Simulation summary

Compound, Symmetry, Functional, Result
Hf₃NiRh₂Al₃, P-62m, r2SCAN meta-GGA, ρλ product along the least favorable axis 42.6 ×10⁻¹⁶ Ω m²
Ti3Ni12Ga, P-6m2, r2SCAN meta-GGA, ρλ product along the least favorable axis 33.0 ×10⁻¹⁶ Ω m²; current spin polarisation P -1 %
SrIn₃, Cmcm, r2SCAN meta-GGA, ρλ product along the least favorable axis 91.5 ×10⁻¹⁶ Ω m²
Ca₈Ag₂Sn, C2/m, r2SCAN meta-GGA, ρλ product along the least favorable axis 46.7 ×10⁻¹⁶ Ω m²
La₂Pd₅Zn₂, P4/mmm, r2SCAN meta-GGA, ρλ product along the least favorable axis 16.9 ×10⁻¹⁶ Ω m²
La2AuSi2, C2/m, r2SCAN meta-GGA, ρλ product along the least favorable axis 51.7 ×10⁻¹⁶ Ω m²
NiIr₂Sn₄, R-3m, r2SCAN meta-GGA, ρλ product along the least favorable axis 53.2 ×10⁻¹⁶ Ω m²
BaAu₆Zn₁₂, R-3m, r2SCAN meta-GGA, ρλ product along the least favorable axis 18.8 ×10⁻¹⁶ Ω m²
Au5GaSn, P4/mmm, r2SCAN meta-GGA, ρλ product along the least favorable axis 11.1 ×10⁻¹⁶ Ω m²
La₂IrPtZn₄, Amm2, r2SCAN meta-GGA, ρλ product along the least favorable axis 26.9 ×10⁻¹⁶ Ω m²
Sc2NbAlB8, P6/mmm, r2SCAN meta-GGA, ρλ product along the least favorable axis 21.9 ×10⁻¹⁶ Ω m²
La₅RuIn, P4/mmm, r2SCAN meta-GGA, ρλ product along the least favorable axis 18.4 ×10⁻¹⁶ Ω m²
Ca₃Pt, Cmcm, r2SCAN+rVV10, ρλ product along the least favorable axis 48.8 ×10⁻¹⁶ Ω m²
W3Mo4, I4/mmm, r2SCAN meta-GGA, ρλ product along the least favorable axis 8.41 ×10⁻¹⁶ Ω m²
Ti11Au4Zn9, Cmmm, r2SCAN meta-GGA, ρλ product along the least favorable axis 75.8 ×10⁻¹⁶ Ω m²; current spin polarisation P 19 %
WO2I2, P4/mmm, r2SCAN+rVV10, ρλ product along the least favorable axis 359 ×10⁻¹⁶ Ω m²
BaTaRuAs₂, I-4m2, r2SCAN meta-GGA, ρλ product along the least favorable axis 102 ×10⁻¹⁶ Ω m²
SrYBi, I4/mmm, r2SCAN+rVV10, ρλ product along the least favorable axis 153 ×10⁻¹⁶ Ω m²; current spin polarisation P 48 %
La2Ni2Zn, Cmmm, r2SCAN meta-GGA, ρλ product along the least favorable axis 20.1 ×10⁻¹⁶ Ω m²
Mn₃PtTe₈, R-3m, r2SCAN+rVV10, ρλ product along the least favorable axis 31.6 ×10⁻¹⁶ Ω m²; current spin polarisation P 56 %
EuAl₂Si₂, P-3m1, r2SCAN meta-GGA, ρλ product along the least favorable axis 63.6 ×10⁻¹⁶ Ω m²; current spin polarisation P 38 %
PtAg₆, R-3m, r2SCAN meta-GGA, ρλ product along the least favorable axis 13.6 ×10⁻¹⁶ Ω m²
Hf₃Ni₂Zn₃, P-62m, r2SCAN meta-GGA, ρλ product along the least favorable axis 16.8 ×10⁻¹⁶ Ω m²
ScRhPt₆, P4/mmm, r2SCAN meta-GGA, ρλ product along the least favorable axis 9.27 ×10⁻¹⁶ Ω m²; current spin polarisation P 7 %
ScTi3Ni4, R-3m, r2SCAN meta-GGA, ρλ product along the least favorable axis 23.0 ×10⁻¹⁶ Ω m²; current spin polarisation P 5 %
Cr₅SiB₂, I4/mcm, r2SCAN meta-GGA, ρλ product along the least favorable axis 57.0 ×10⁻¹⁶ Ω m²
Ba2Sr2Pt, P4/mmm, r2SCAN meta-GGA, ρλ product along the least favorable axis 34.9 ×10⁻¹⁶ Ω m²
Sc₄ZrCo, C2/m, r2SCAN meta-GGA, ρλ product along the least favorable axis 26.5 ×10⁻¹⁶ Ω m²; current spin polarisation P 9 %
Sc₄TiRu₅, P4/mmm, r2SCAN meta-GGA, ρλ product along the least favorable axis 9.91 ×10⁻¹⁶ Ω m²
CaLa6Y, P4/mmm, r2SCAN meta-GGA, ρλ product along the least favorable axis 54.9 ×10⁻¹⁶ Ω m²
Hf₃TaRh₂, P4/mmm, r2SCAN meta-GGA, ρλ product along the least favorable axis 42.6 ×10⁻¹⁶ Ω m²
Cu₂Au₈Ge, Immm, r2SCAN meta-GGA, ρλ product along the least favorable axis 16.4 ×10⁻¹⁶ Ω m²